DFT results

DFT (r2SCAN) run on Ca2RuAgN (P4/mmm) finished: bulk modulus K = 83 GPa
DFT-PBEsol run on MgGeAs2 (magnesium germanium arsenide) (I-42d), +1.2% isotropic strain within the (100) plane finished: conduction-band effective mass = 0.06 m_e
SevenNet-l3i5 (machine-learned potential) run on La2Sr3O5Te (P4/mmm) (remark: doubtful: it relaxed to a cell whose proportions differ from the given one's by over 8%) finished: bulk modulus K = 57 GPa
DFT (r2SCAN) run on ZnIr (P-6m2), (20-21) surface plane finished: surface energy σ = 1.96 J/m^2